At the r2SCAN meta-GGA level, ScZnIn [P63mc] (remark: metallic, and in good metals electrons carry most of the heat) shows a B/G of 1.38, a longitudinal wave velocity of 4.95 km s⁻¹, a transverse speed of sound of 3.00 km s⁻¹, an average elastic wave velocity v_m of 3.32 km s⁻¹, a Debye temperature θ_D of 364 K and a minimum lattice thermal conductivity κ_min of 0.83 W/(m·K). According to r2SCAN meta-GGA, ordered Ba0.125Sr0.875NbO3 [Pm-3m] (remark: metallic, and in good metals electrons carry most of the heat) has a B/G of 2.04, a longitudinal wave velocity of 7.05 km s⁻¹, a transverse speed of sound of 3.84 km s⁻¹, an average elastic wave velocity v_m of 4.28 km s⁻¹, a Debye temperature θ_D of 539 K and a minimum lattice thermal conductivity κ_min of 1.5 W/(m·K). At the r2SCAN meta-GGA level, La2MgMnSe5 [Cmc21] shows a B/G of 2.18, a longitudinal wave velocity of 4.24 km s⁻¹, a transverse speed of sound of 2.26 km s⁻¹, an average elastic wave velocity v_m of 2.53 km s⁻¹, a Debye temperature θ_D of 258 K and a minimum lattice thermal conductivity κ_min of 0.57 W/(m·K). According to r2SCAN meta-GGA, Gd2O2Se [P-3m1] has a B/G of 1.80, a longitudinal wave velocity of 5.01 km s⁻¹, a transverse speed of sound of 2.83 km s⁻¹, an average elastic wave velocity v_m of 3.15 km s⁻¹, a Debye temperature θ_D of 357 K and a minimum lattice thermal conductivity κ_min of 0.86 W/(m·K). According to r2SCAN meta-GGA, anatase titania [I41/amd] has a B/G of 3.22, a longitudinal wave velocity of 8.51 km s⁻¹, a transverse speed of sound of 3.99 km s⁻¹, an average elastic wave velocity v_m of 4.49 km s⁻¹, a Debye temperature θ_D of 594 K and a minimum lattice thermal conductivity κ_min of 1.8 W/(m·K). As measured, TiO2 (phase not stated) has a Debye temperature of 760 K (limit as T approaches 0 K). As measured, TiO2 (rutile, P42/mnm) has a longitudinal speed of sound of 9.21 km/s and a transverse speed of sound of 5.4 km/s (single crystal). At the r2SCAN+U+rVV10 level, CaMn2I6 [P-31m] shows a B/G of 1.87, a longitudinal wave velocity of 2.49 km s⁻¹, a transverse speed of sound of 1.39 km s⁻¹, an average elastic wave velocity v_m of 1.55 km s⁻¹, a Debye temperature θ_D of 139 K and a minimum lattice thermal conductivity κ_min of 0.27 W/(m·K). At the r2SCAN+rVV10 level, BaSb2F12 [P-1] shows a B/G of 1.60, a longitudinal wave velocity of 3.23 km s⁻¹, a transverse speed of sound of 1.89 km s⁻¹, an average elastic wave velocity v_m of 2.09 km s⁻¹, a Debye temperature θ_D of 259 K and a minimum lattice thermal conductivity κ_min of 0.68 W/(m·K). At the r2SCAN+rVV10 level, Sn3Se3S [P21/m] shows a B/G of 1.82, a longitudinal wave velocity of 3.22 km s⁻¹, a transverse speed of sound of 1.81 km s⁻¹, an average elastic wave velocity v_m of 2.02 km s⁻¹, a Debye temperature θ_D of 202 K and a minimum lattice thermal conductivity κ_min of 0.43 W/(m·K). According to r2SCAN meta-GGA, LaFeSi [P4/nmm] (remark: metallic, and in good metals electrons carry most of the heat) has a B/G of 2.04, a longitudinal wave velocity of 4.17 km s⁻¹, a transverse speed of sound of 2.27 km s⁻¹, an average elastic wave velocity v_m of 2.53 km s⁻¹, a Debye temperature θ_D of 275 K and a minimum lattice thermal conductivity κ_min of 0.64 W/(m·K). At the r2SCAN meta-GGA level, BaCuAuP [P4/nmm] (remark: metallic, and in good metals electrons carry most of the heat) shows a B/G of 2.56, a longitudinal wave velocity of 3.51 km s⁻¹, a transverse speed of sound of 1.78 km s⁻¹, an average elastic wave velocity v_m of 1.99 km s⁻¹, a Debye temperature θ_D of 211 K and a minimum lattice thermal conductivity κ_min of 0.50 W/(m·K). At the r2SCAN+rVV10 level, C10H20Cl2CuN4O10 [P-1] shows a B/G of 2.53, a longitudinal wave velocity of 4.05 km s⁻¹, a transverse speed of sound of 2.06 km s⁻¹, an average elastic wave velocity v_m of 2.31 km s⁻¹, a Debye temperature θ_D of 329 K and a minimum lattice thermal conductivity κ_min of 1.0 W/(m·K). At the r2SCAN+rVV10 level, C10H16Cl4Se [C2/c] shows a B/G of 1.77, a longitudinal wave velocity of 3.50 km s⁻¹, a transverse speed of sound of 1.99 km s⁻¹, an average elastic wave velocity v_m of 2.21 km s⁻¹, a Debye temperature θ_D of 302 K and a minimum lattice thermal conductivity κ_min of 0.88 W/(m·K). According to r2SCAN meta-GGA, Ni4RhZn5 [P4/mmm] (remark: metallic, and in good metals electrons carry most of the heat) has a B/G of 3.47, a longitudinal wave velocity of 5.12 km s⁻¹, a transverse speed of sound of 2.33 km s⁻¹, an average elastic wave velocity v_m of 2.63 km s⁻¹, a Debye temperature θ_D of 343 K and a minimum lattice thermal conductivity κ_min of 1.0 W/(m·K). At the r2SCAN meta-GGA level, Ca3MnTa3N8 [R-3m] (remark: metallic, and in good metals electrons carry most of the heat) shows a B/G of 1.38, a longitudinal wave velocity of 7.00 km s⁻¹, a transverse speed of sound of 4.25 km s⁻¹, an average elastic wave velocity v_m of 4.70 km s⁻¹, a Debye temperature θ_D of 605 K and a minimum lattice thermal conductivity κ_min of 1.6 W/(m·K). According to r2SCAN meta-GGA, Y2Ni3PdSi4 [P-4m2] (remark: metallic, and in good metals electrons carry most of the heat) has a B/G of 2.05, a longitudinal wave velocity of 6.26 km s⁻¹, a transverse speed of sound of 3.40 km s⁻¹, an average elastic wave velocity v_m of 3.80 km s⁻¹, a Debye temperature θ_D of 456 K and a minimum lattice thermal conductivity κ_min of 1.2 W/(m·K). At the r2SCAN meta-GGA level, RhGaSb [F-43m] (remark: metallic, and in good metals electrons carry most of the heat) shows a B/G of 4.92, a longitudinal wave velocity of 4.31 km s⁻¹, a transverse speed of sound of 1.72 km s⁻¹, an average elastic wave velocity v_m of 1.95 km s⁻¹, a Debye temperature θ_D of 217 K and a minimum lattice thermal conductivity κ_min of 0.60 W/(m·K).